crystal  symmetry  method  result
Cu2V6O15  P-1  HSE06  largest absolute integrated magnetization in any V atomic sphere 0.55 μ_B
TaMo2Te4Se2  R3m  HSE06  largest absolute integrated magnetization in any Ta atomic sphere 0.48 μ_B
thallium niobium vanadium chloride (Tl2Nb6VCl18)  R-3  HSE06  largest absolute integrated magnetization in any V atomic sphere 2.56 μ_B
Cr3B7O13I  F-43c  HSE06  largest absolute integrated magnetization in any Cr atomic sphere 3.17 μ_B
cerium nickel arsenide (CeNiAs2)  I4/mmm  HSE06  largest absolute integrated magnetization in any Ce atomic sphere 0.99 μ_B; largest absolute integrated magnetization in any Ni atomic sphere 0.25 μ_B
CsMnTiOF5  Imma  HSE06  largest absolute integrated magnetization in any Mn atomic sphere 4.23 μ_B
CaCo2(PO4)2  C2/c  HSE06  largest absolute integrated magnetization in any Co atomic sphere 2.64 μ_B
lead nickel plutonium oxide (Pb2NiPuO8)  Cmmm  HSE06  largest absolute integrated magnetization in any Pu atomic sphere 2.14 μ_B; largest absolute integrated magnetization in any Ni atomic sphere 1.73 μ_B; largest absolute integrated magnetization in any O atomic sphere 0.16 μ_B